* TmCuGe (P63/mmc): DFT (r2SCAN) thulium 5d occupation number per atom 2.1, DOS-weighted average of E − EF over occupied Tm 5d states -3.06 eV, copper 3d occupation number per atom 9.7, DOS-weighted average of E − EF over occupied Cu 3d states -3.67 eV, germanium 4s occupation number per atom 1.3, DOS-weighted average of E − EF over occupied Ge 4s states -9.26 eV
* ZnSb2O3Br2 (P-1): r2SCAN+rVV10 zinc 3d occupation number per atom 9.9, occupied Zn 3d band centre relative to the VBM -5.11 eV, antimony 5s occupation number per atom 1.6, occupied Sb 5s band centre relative to the VBM -6.39 eV, antimony 5p occupation number per atom 1.6, occupied Sb 5p band centre relative to the VBM -3.49 eV
* MgIn3Sn2 (Cmmm): DFT (r2SCAN) tin 5p occupation number per atom 2.5, DOS-weighted average of E − EF over occupied Sn 5p states -3.09 eV
* NH4K5Zn4Sn5S17 (I-4m2): r2SCAN+rVV10 tin 5p occupation number per atom 1.7, occupied Sn 5p band centre relative to the VBM -4.45 eV, nitrogen 2p occupation number per atom 4.2, occupied N 2p band centre relative to the VBM -10.07 eV, hydrogen 1s occupation number per atom 0.4, occupied H 1s band centre relative to the VBM -10.07 eV
* Na4La3CeSe8 (R-3m): r2SCAN+rVV10 lanthanum 5d occupation number per atom 1.8, lanthanum 4f occupation number per atom 0.2, occupied La 4f band centre relative to the VBM -2.11 eV, cerium 5d occupation number per atom 1.7, cerium 4f occupation number per atom 1.2, occupied Ce 4f band centre relative to the VBM -0.23 eV
* Gd2Nb3Ge4 (Pnma): DFT (r2SCAN) germanium 4s occupation number per atom 1.3, DOS-weighted average of E − EF over occupied Ge 4s states -8.89 eV, germanium 4p occupation number per atom 2.8, DOS-weighted average of E − EF over occupied Ge 4p states -2.86 eV
* NdSbTe (P4/nmm): r2SCAN+rVV10 neodymium 5d occupation number per atom 2.1, antimony 5s occupation number per atom 1.7, DOS-weighted average of E − EF over occupied Sb 5s states -9.09 eV, antimony 5p occupation number per atom 3.3, DOS-weighted average of E − EF over occupied Sb 5p states -2.65 eV, tellurium 5s occupation number per atom 1.7
* SrIr3 (R-3m): DFT (r2SCAN) iridium 5d occupation number per atom 8.0, DOS-weighted average of E − EF over occupied Ir 5d states -2.75 eV